First-principles data

Within r²SCAN+rVV10, Hg₄TeS₃ (space group Pmn2₁) (remark: may be too low, without LO-TO splitting) is found to have a highest phonon frequency of 276 cm-1.
Within DFT (PBEsol), calcium indium germanide (CaIn₂Ge₂) (space group P-3m1) is found to have a lowest optical phonon at the zone centre (negative if imaginary) of 57.29 cm⁻¹.
magnesium iron oxide (Mg₃FeO₄) (space group P-1) was studied in r²SCAN+U, where its field gradient Vzz (Fe) equals 18.7 ×10²¹ V/m² and its field gradient's asymmetry (Fe) equals 0.21.
intermetallic Fe₆RhPd (space group Cmmm) was studied in r²SCAN + spin-orbit coupling, where its orbital moments (spins along a, Pd) equals 0.049 μB.
Sr₄GeSi (space group R-3m) was studied in r²SCAN shifted to the HSE06 gap, where its refractive index at long wavelengths equals 3.15, its electronic permittivity equals 9.93, its refractive index at 589 nm equals 3.88, its birefringence at long wavelengths equals 0.000, its birefringence at 589 nm equals 0.005 and its onset of direct absorption at 1 per μm equals 0.77 eV.
Within r²SCAN + spin-orbit coupling, CrTiSbO₆ (space group P4₂nm) is found to have a magnetic anisotropy energy of -0.039 meV per magnetic atom.
KLiInAs2 (space group C2/m) was studied in r²SCAN+rVV10, where its energy above hull equals 39 meV/atom, its cohesive energy equals 2.85 eV/atom and its density equals 4.15 g/cm³.
lanthanum nickel oxide (LaNiO₂) (space group P4/mmm) was studied in r²SCAN+U, where its net moment equals 0.00 μB/atom.